Calculated properties

With GGA-PBEsol, we obtain for hexagonal SrCuSb (space group P63/mmc, #194) a cell volume of 151.0 Å³ and a number of formula units Z of 2.

With GGA-PBEsol, we obtain for orthorhombic NiTiSb2O8 (space group Cmmm, #65) a cell volume of 264.8 Å³ and a number of atoms in the cell of 24.

With r²SCAN, we obtain for ZrCu3Zn9 (space group C2/m) a cell volume (Z = 2) of 361.1 Å³.

With rSCAN, we obtain for tetragonal WPt (space group P4/nmm, #129) a cell volume (4 atoms) of 62.17 Å³.

With vdW-DF3-opt1, we obtain for Ta2Nb4C3 (space group P-3m1) a cell volume of 124.6 Å³, a number of formula units Z of 1 and a volume per atom of 13.84 Å³.

With MACE-MPA-0 (machine-learned potential), we obtain for AlGa3P3As (space group Cm) a cell volume of 343.7 Å³ and a number of atoms in the cell of 16.

Calculations on trigonal Ti3Nb3C4 (space group P3m1, #156) with r²SCAN yield a cell volume of 129.6 Å³ and a number of formula units Z of 1.

Calculations on orthorhombic HfPTe (space group Immm, #71) with MACE-MPA-0 (machine-learned potential) yield a cell volume (Z = 4) of 274.5 Å³.

With r²SCAN, we obtain for orthorhombic BaAgPO4 (space group Pnma, #62) a cell volume (28 atoms) of 427.0 Å³ and a volume per atom of 15.25 Å³.

Calculations on orthorhombic RbKAuBr4 (space group Pmmm, #47) with GGA-PBEsol yield a cell volume of 244.1 Å³ and a number of formula units Z of 1.

With HSE, we obtain for SrF2 (space group P42/mnm) a cell volume of 117.5 Å³ and a number of formula units Z of 2.

Calculations on monoclinic Rb2TlAlCl6 (space group P21/c, #14) with r2SCAN+rVV10 yield a cell volume (20 atoms) of 579.6 Å³ and a volume per atom of 28.98 Å³.

With GGA-PBEsol, we obtain for Sc2SeP (space group R-3m) a cell volume (hexagonal axes, Z = 3) of 226.9 Å³ and a volume per atom of 18.91 Å³.

With r²SCAN, we obtain for hexagonal Nb6SnC2P3 (space group P-6m2, #187) a cell volume (12 atoms) of 182.4 Å³.

Calculations on monoclinic ScMgAg2Au3 (space group C2, #5) with r²SCAN yield a cell volume (Z = 2) of 258.1 Å³.

Calculations on perovskite Sc3AlN with LDA yield a cell volume of 80.90 Å³ and a number of formula units Z of 1.

With rev-vdW-DF2, we obtain for trigonal ordered W0.5Mo0.5Se0.75Te1.25 (space group P3m1, #156) a cell volume (12 atoms) of 281.7 Å³ and a volume per atom of 23.48 Å³.

With MACE-MPA-0 (machine-learned potential), we obtain for cubic Fe (iron) (space group Fm-3m, #225) a cell volume (4 atoms) of 41.18 Å³.

Calculations on monoclinic Cd2ScPd2 (space group C2/m, #12) with rev-vdW-DF2 yield a cell volume of 179.0 Å³ and a number of formula units Z of 2.

Calculations on triclinic WRu (space group P-1, #2) with GGA-PBEsol (remark: doubtful: it relaxed to a cell whose proportions differ from the given one's by over 8%) yield a cell volume (4 atoms) of 58.11 Å³ and a volume per atom of 14.53 Å³.

With r2SCAN+rVV10, we obtain for monoclinic Cs2ThCl8 (space group C2/m, #12) a cell volume (22 atoms) of 770.4 Å³ and a volume per atom of 35.02 Å³.

Calculations on orthorhombic CdZnGeS4 (space group Imma, #74) with PBEsol+D3 yield a cell volume of 547.4 Å³ and a number of formula units Z of 4.

With r2SCAN+U, we obtain for SrYCr2O8 (space group F222) a cell volume of 672.5 Å³ and a number of atoms in the cell of 48.

With MACE-MPA-0 (machine-learned potential), we obtain for LaZr2Ge (space group Cmcm) a cell volume of 399.7 Å³ and a number of atoms in the cell of 16.

With WC, we obtain for tetragonal TaRhNiAu (space group I-4m2, #119) a cell volume (Z = 2) of 116.6 Å³ and a volume per atom of 14.58 Å³.

With r²SCAN, we obtain for pyrite-type lead dioxide a cell volume of 154.6 Å³, a number of atoms in the cell of 12 and a volume per atom of 12.88 Å³.

Calculations on rhombohedral ordered Sb1.5P0.5As2Al (space group R3m, #160) with PET-MAD-S 1.6 (machine-learned potential) yield a cell volume (hexagonal axes, 30 atoms) of 894.1 Å³.

With r²SCAN, we obtain for tetragonal Rb2SrTi2O6 (space group I4/mmm, #139) a cell volume of 336.4 Å³, a number of atoms in the cell of 22 and a volume per atom of 15.29 Å³.

With SevenNet-l3i5 (machine-learned potential), we obtain for orthorhombic ordered ZnSe0.4Te0.6 (space group Imm2, #44) a cell volume (20 atoms) of 542.2 Å³.

With HISS, we obtain for triclinic Mg6S2Te3Se (space group P1, #1) a cell volume of 338.2 Å³ and a number of formula units Z of 1.

Calculations on orthorhombic Zr2TiCo6Ge3 (space group Immm, #71) with PET-OMat-S (machine-learned potential) yield a cell volume of 323.0 Å³ and a number of atoms in the cell of 24.

With GGA-PBEsol, we obtain for ZnHgO2 (space group C2/c) a cell volume of 209.7 Å³ and a number of formula units Z of 4.